First-principles data

At the TM level, tetragonal Sr2CaPBi (P4/mmm) shows a formation energy of -0.93 eV per atom.